| Formula | Symmetry | Theory | Result |
|---|---|---|---|
| EuH2S2 | P21/m | r²SCAN+rVV10 | cell volume V (Z = 2) 186.9 Å³; volume per atom 18.69 Å³ |
| PbSnSe2 | Pmm2 | DFT (LDA) | cell volume V 106.3 Å³; number of atoms in the cell 4 |